MnFe2Co2Ni7 in #47 by DFT (PBE) => volume of the conventional unit cell 134.2 Å³, number of atoms in the cell 12, volume per atom 11.18 Å³
PtGaSe in P21/c by HSE06 hybrid DFT => volume of the conventional unit cell 223.0 Å³, number of atoms in the cell 12
Ba2Fe2O3S2 in R-3c by r2SCAN meta-GGA => volume of the conventional unit cell (hexagonal axes) 1238 Å³, number of atoms in the cell 54
CrO(OH) in Cmc21 by r²SCAN+U+rVV10 => volume of the conventional unit cell (16 atoms) 140.8 Å³
In3Al2P5 in #44 by HSE06 hybrid DFT => volume of the conventional unit cell 469.0 Å³, number of atoms in the cell 20, volume per atom 23.45 Å³
AlAs by GFN1-xTB (tight binding) => volume of the conventional unit cell 173.6 Å³, number of atoms in the cell 8, volume per atom 21.70 Å³
Ga16RhSn7O32 in Cm by r2SCAN meta-GGA => volume of the conventional unit cell 1651 Å³, number of formula units Z 2, volume per atom 14.74 Å³
NaCl-type GaP by MACE-MPA-0 (machine-learned potential) => volume of the conventional unit cell (8 atoms) 134.6 Å³, volume per atom 16.82 Å³
SrCu2O2 in #141 by BLYP => volume of the conventional unit cell (Z = 4) 318.8 Å³
CuAsO3 in #148 by r2SCAN meta-GGA => volume of the conventional unit cell (hexagonal axes, 30 atoms) 315.6 Å³
rocksalt SrO by vdW-DF-cx => volume of the conventional unit cell 135.5 Å³, number of formula units Z 4
Ga2SiSe in #122 by r2SCAN meta-GGA => volume of the conventional unit cell (Z = 4) 370.2 Å³
CrCuAl in #129 by HSE06 hybrid DFT => volume of the conventional unit cell 74.16 Å³, number of formula units Z 2, volume per atom 12.36 Å³
Zr3CN in #155 by SevenNet-0 (machine-learned potential) => volume of the conventional unit cell (hexagonal axes, 30 atoms) 459.0 Å³
BaAg2ZnIn in Imm2 by r2SCAN meta-GGA => volume of the conventional unit cell (Z = 2) 249.3 Å³
La2Ir4CuP3 in P-4m2 by r2SCAN meta-GGA => volume of the conventional unit cell (10 atoms) 169.7 Å³